DFT results

Sr$_3$Al$_2$As$_4$ (C2/c) was studied in r2SCAN+rVV10 and r2SCAN, where its mean polar LO phonon energy equals 24 meV. Within r²SCAN, Cu2MgSiSe2S2 (Fmm2) is found to have a mean polar LO phonon energy of 41 meV.